Compound	Space group	Functional	Result
HfTiMoPt	P4mm	MACE-MPA-0 (machine-learned potential)	unit cell volume (4 atoms) 68.01 Å³
Pb4Sr2Te3Se3	C2/m	hybrid DFT (HSE06)	conventional cell volume 789.4 Å³; number of formula units Z 2; volume per atom 32.89 Å³
RbCaSb	P4/nmm	SCAN	unit-cell volume (Z = 2) 244.4 Å³
defect chalcopyrite Ga2CdSe4	-	PBE+D3(BJ)	conventional cell volume 357.1 Å³; number of atoms in the cell 14; volume per atom 25.51 Å³
In5PtHf	P4/mmm	WC	volume of the conventional unit cell 152.2 Å³; number of formula units Z 1
Mg4IBr7	Cm	DFT (r2SCAN)	conventional cell volume 656.8 Å³; number of formula units Z 2
MoCrN2	P-3m1	DFT-PBE	unit cell volume 36.51 Å³; number of atoms in the cell 4
ordered PdIn0.5Ga0.5	Fm-3m	SevenNet-0 (machine-learned potential)	unit cell volume (16 atoms) 266.6 Å³; volume per atom 16.66 Å³